Computed values

At the MACE-MPA-0+D3(BJ) (machine-learned potential) level, zinc sulfide [P3m1, trigonal] shows a unit-cell volume of 389.9 Å³, a number of atoms in the cell of 20 and a volume per atom of 19.50 Å³.

According to LDA, Ge8S3Se4Te [P4/mmm] has a cell volume V of 340.2 Å³ and a number of formula units Z of 1.

At the r2SCAN level, ScHf₂Fe₃ [P4/mmm, tetragonal] shows a cell volume V (6 atoms) of 90.54 Å³.

At the MACE-MPA-0 (machine-learned potential) level, Nb₄Au [C2/m, monoclinic] shows a unit cell volume of 180.2 Å³ and a number of atoms in the cell of 10.

According to revPBE+D3, Heusler Ru₂TiSi has a unit cell volume of 205.6 Å³ and a number of formula units Z of 4.

At the LDA level, HfAuCuIn [F4̄3m, cubic] shows a volume of the unit cell (Z = 4) of 269.3 Å³.

According to r²SCAN+D4, silicon tetraiodide [Pa3̄, cubic] has a volume of the unit cell of 1735 Å³ and a number of formula units Z of 8.

At the r2SCAN level, Nb₁₁RuSi₂₄ [C222, orthorhombic] shows a unit cell volume of 1084 Å³, a number of atoms in the cell of 72 and a volume per atom of 15.06 Å³.

At the r2SCAN level, Mo₄Fe₄Si₇ [I4/mmm, tetragonal] shows a cell volume of 753.6 Å³ and a number of formula units Z of 4.

According to r²SCAN+rVV10, K₃BiTe₃ [P2₁3, cubic] has a conventional cell volume (Z = 4) of 1085 Å³.

At the MS2 level, wurtz-kesterite Li₂ZnSnSe₄ shows a unit cell volume (16 atoms) of 395.2 Å³ and a volume per atom of 24.70 Å³.

At the r²SCAN+U level, LiMgFeF₆ [R3, rhombohedral] shows a conventional cell volume (hexagonal axes, Z = 3) of 303.5 Å³ and a volume per atom of 11.24 Å³.